Within r2SCAN, tetragonal Ta3Nb2 (space group No. 139) is found to have a net moment of 0.00 μB/formula unit.
rhombohedral Ba2Fe2O3S2 (space group No. 167) was studied in r2SCAN, where its net moment equals 0.00 μB/formula unit.
cubic cerium antimonide (space group No. 225) was studied in r2SCAN (remark: the magnetic order is undecided), where its net moment equals 0.00 μB/formula unit.
Within r²SCAN+U, rhombohedral nickel orthovanadate (space group No. 166) is found to have a net moment of 2.00 μB/formula unit.
Within LDA, cubic RuRh (space group No. 221) is found to have a net moment of 0.00 μB/formula unit.
Within r2SCAN, rhombohedral Li2PtP (space group No. 160) is found to have a net moment of 0.00 μB/formula unit.
Within r²SCAN+rVV10, SnAs (space group C2/m) is found to have a net moment of 0.00 μB/formula unit.
Within r2SCAN, Mo9Ge (space group P4/nmm) is found to have a net moment of 0.00 μB/formula unit.
monoclinic RuCo (space group No. 12) was studied in PBE (remark: another spin order may be lower), where its net moment equals 1.02 μB/formula unit.
cubic V6FeSi (space group No. 200) was studied in r2SCAN, where its net moment equals 0.00 μB/formula unit.
Within r²SCAN+U, tetragonal BaPaUO6 (space group No. 131) (remark: the magnetic order is undecided) is found to have a net moment of 1.00 μB/formula unit.
rhombohedral strontium zinc oxysulfide (space group No. 160) was studied in rev-vdW-DF2, where its net moment equals 0.00 μB/formula unit.